Q: What does r2SCAN give for Na3Ag2AuF6 [C2/m, monoclinic]?
A: The unit cell volume is 358.0 Å³ and the number of formula units Z is 2.

Task: estimate the HSE03 result for W2MoGeC4 [P3m1].
Answer: unit cell volume (8 atoms) 99.50 Å³ and volume per atom 12.44 Å³

Task: estimate the PBEsol result for In2SnSe [Pmm2, orthorhombic].
Answer: conventional cell volume (Z = 1) 129.2 Å³ and volume per atom 32.31 Å³

Q: What does PBE give for La2NiSiO6 [P-1, triclinic]?
A: The conventional cell volume is 113.5 Å³ and the number of atoms in the cell is 10.

Task: estimate the LDA result for Ca5Bi2O2 [P4/mmm, tetragonal].
Answer: volume of the unit cell 203.5 Å³ and number of atoms in the cell 9

Q: What does r2SCAN give for AgCuSnF6 [P-31c, trigonal]?
A: The volume of the conventional unit cell (Z = 2) is 269.1 Å³.

Task: estimate the r2SCAN result for Ba6Ca6Mg(CO3)13 [R3].
Answer: volume of the unit cell (hexagonal axes, 195 atoms) 2508 Å³

Q: What does r2SCAN+rVV10 give for CdPb2Br6 [R-3m, rhombohedral]?
A: The cell volume (hexagonal axes, Z = 3) is 884.0 Å³ and the volume per atom is 32.74 Å³.

Q: What does LDA give for MoGa6 [Fm-3m, cubic]?
A: The conventional cell volume is 458.1 Å³ and the number of atoms in the cell is 28.

Q: What does r2SCAN+U give for LiPdVO4 [Imma, orthorhombic]?
A: The unit cell volume (Z = 4) is 354.8 Å³.

Q: What does r2SCAN+rVV10 give for SrIn2Bi2 [P6_3/mmc, hexagonal]?
A: The volume of the unit cell (Z = 2) is 356.1 Å³.

Task: estimate the PBEsol result for ZrNiGe [P4/nmm, tetragonal].
Answer: volume of the unit cell 92.86 Å³, number of atoms in the cell 6 and volume per atom 15.48 Å³